cubic VThN₃ (space group Pm3̄m); DFT (r2SCAN); volume of the conventional unit cell 56.95 Å³; number of formula units Z 1
rhombohedral magnesium sulfide (MgS) (space group R3m); DFT (LDA); volume of the conventional unit cell (hexagonal axes, 18 atoms) 393.7 Å³; volume per atom 21.87 Å³
tetragonal SiS2 (space group I-42d); DFT (LDA); volume of the conventional unit cell (12 atoms) 248.3 Å³
tetragonal FeSrN₂ (space group I4̄2d); DFT (r2SCAN); volume of the conventional unit cell 218.6 Å³; number of formula units Z 4; volume per atom 13.66 Å³
smithsonite (zinc carbonate) (space group R3̄c); DFT-PBEsol; volume of the conventional unit cell (hexagonal axes, Z = 6) 280.0 Å³
rhombohedral hafnium oxide (HfO₂) (space group R3̄); DFT (r2SCAN); volume of the conventional unit cell (hexagonal axes, 54 atoms) 668.0 Å³
cubic thallium iodide (TlI) (space group F4̄3m); DFT-PBE; volume of the conventional unit cell (8 atoms) 501.0 Å³; volume per atom 62.62 Å³
hexagonal pentavanadium trisilicide (V₅Si₃) (space group P6₃/mcm); DFT (r2SCAN); volume of the conventional unit cell 209.9 Å³; number of formula units Z 2
orthorhombic Sn₄Pd (space group Ccce); SCAN; volume of the conventional unit cell (Z = 4) 478.1 Å³
orthorhombic MoW (space group Cmmm); RPBE; volume of the conventional unit cell (4 atoms) 64.59 Å³
monoclinic Sb₄B₂O₉ (space group P2₁); hybrid DFT (HSE06); volume of the conventional unit cell 684.0 Å³; number of atoms in the cell 30; volume per atom 22.80 Å³
trigonal Al₂FeScO₆ (space group P3̄m1); DFT-PBEsol (remark: not the ground state); volume of the conventional unit cell 100.7 Å³; number of atoms in the cell 10; volume per atom 10.07 Å³
Ta3NbRu2 (space group P1); DFT-PBEsol; volume of the conventional unit cell (6 atoms) 97.38 Å³
hexagonal Pd₃Y₇ (space group P6₃mc); DFT (r2SCAN); volume of the conventional unit cell (20 atoms) 542.8 Å³
monoclinic C₈H₁₆FeN₄Na₂O₄S₂ (space group P2₁/c); r²SCAN+rVV10; volume of the conventional unit cell (Z = 2) 738.5 Å³
cubic TiBeCs₂O₄ (space group F4̄3m); DFT (r2SCAN); volume of the conventional unit cell (32 atoms) 522.2 Å³